First-principles data

rhombohedral InScSe2 (R-3m)
functional: r2SCAN+rVV10, harmonic
ratio of the lowest phonon gap's upper edge to its lower (1 if there is no gap) by r2SCAN: 1
zero-point energy by r2SCAN: 23.1 meV per atom
vibrational entropy at 298 K by r2SCAN: 170.4 J/(mol K)

tetragonal AlCu4 (I4/m)
functional: r²SCAN
energy above hull: 6 meV/atom
cohesive energy: 3.99 eV/atom
states at Fermi level: 0.28 per eV per atom
unenhanced Sommerfeld coefficient: 3.30 mJ/(mol K²)
density: 7.83 g/cm³

amorphous 77.5SiO2-11B2O3-4.6Al2O3-6.9CaO (mol%)
functional: r2SCAN+rVV10
remark: a learned potential made the glass
vibrational entropy at 300 K: 1.72 k_B per atom
zero-point energy: 106 meV/atom

tetragonal Ag3Yb5 (I4/mcm)
functional: r²SCAN
energy above hull: 3 meV/atom
cohesive energy: 2.63 eV/atom
states at Fermi level: 0.97 per eV per atom
unenhanced Sommerfeld coefficient: 18.32 mJ/(mol K²)
density: 9.07 g/cm³
formation energy with spin-orbit coupling: -0.292 eV/atom
observed: density 8.41 g/cm³ (Cr5B3 type, X-ray density, X-ray diffraction)

tetragonal GaTiRh2 (I4/mmm)
functional: r²SCAN
energy above hull: 0.0 meV/atom
cohesive energy: 5.55 eV/atom
states at Fermi level: 0.27 per eV per atom
unenhanced Sommerfeld coefficient: 2.56 mJ/(mol K²)
density: 9.57 g/cm³

rhombohedral Pt4Ir (R-3m)
functional: r²SCAN
energy above hull: 32 meV/atom
cohesive energy: 5.94 eV/atom
states at Fermi level: 1.58 per eV per atom
unenhanced Sommerfeld coefficient: 18.60 mJ/(mol K²)
density: 21.43 g/cm³
formation energy with spin-orbit coupling: 0.033 eV/atom

tetragonal In2Ir3Ta (P4/mmm)
functional: r²SCAN
energy above hull: 173 meV/atom
cohesive energy: 6.04 eV/atom
states at Fermi level: 0.54 per eV per atom
unenhanced Sommerfeld coefficient: 7.62 mJ/(mol K²)
density: 16.54 g/cm³
formation energy with spin-orbit coupling: -0.340 eV/atom

orthorhombic Nb6TaZr (Amm2), under +3.6% shear between [001] and [010]
functional: PBEsol+DMFT
electronic heat capacity coefficient γ: 32.152 mJ/(mol K²)

hexagonal Ga3RhTi2 (P6_3/mmc)
functional: r²SCAN
energy above hull: 27 meV/atom
cohesive energy: 4.52 eV/atom
states at Fermi level: 0.46 per eV per atom
unenhanced Sommerfeld coefficient: 6.48 mJ/(mol K²)
density: 7.36 g/cm³

BaAu6Si2 (P4/mmm)
functional: r²SCAN
energy above hull: 93 meV/atom
cohesive energy: 3.85 eV/atom
states at Fermi level: 0.24 per eV per atom
unenhanced Sommerfeld coefficient: 5.13 mJ/(mol K²)
density: 12.86 g/cm³
formation energy with spin-orbit coupling: -0.300 eV/atom

monoclinic ThPdRbS3 (P2_1/m)
functional: r2SCAN+rVV10
energy above hull: 66 meV/atom
cohesive energy: 5.06 eV/atom
states at Fermi level: 0.13 per eV per atom
unenhanced Sommerfeld coefficient: 1.80 mJ/(mol K²)
density: 5.22 g/cm³
formation energy with spin-orbit coupling: -1.580 eV/atom

tetragonal IrRh3La2Ge4 (P-4m2)
functional: r²SCAN
energy above hull: 0.0 meV/atom
cohesive energy: 5.63 eV/atom
states at Fermi level: 0.48 per eV per atom
unenhanced Sommerfeld coefficient: 11.2 mJ/(mol K²)
density: 9.50 g/cm³
formation energy with spin-orbit coupling: -0.941 eV/atom